DFT results

La3AsO6 (space group Cmc21) by DFT (r2SCAN) => calculated band gap of the nonpolar reference structure 1.86 eV
GaAl2(PO4)3 (space group C2) by DFT (r2SCAN) => calculated band gap of the nonpolar reference structure 5.77 eV
Sr2MgZrS5 (space group Cmc2_1) by DFT (r2SCAN) => calculated band gap of the nonpolar reference structure 0.62 eV